HgGa<sub>2</sub>Te<sub>2</sub> in R-3m | r2SCAN+D4 | net moment: 0.00 μB per formula unit
Ni<sub>2</sub>FePdO<sub>6</sub> in R3 | r2SCAN+U (remark: the magnetic order is undecided) | net moment: 2.0 μB per formula unit